First-principles data

| compound | symmetry | functional | onset of direct absorption at 1 per μm [eV] | calculated onset above band gap [eV] | onset of direct absorption at 10 per μm [eV] | direct absorption at 589 nm [per μm] | efficiency of an ideal solar cell 0.5 μm thick by direct absorption [%] |
|---|---|---|---|---|---|---|---|
| C6H8N2O3 | P-1 | r²SCAN+rVV10 shifted to the HSE06 gap | 3.97 | 0.01 | 4.00 | 0.00 | 0.0 |
| BiB2O4F | P32 | r²SCAN shifted to the HSE06 gap with spin–orbit coupling | 5.04 | 0.00 | 5.15 | 0.00 | 0.0 |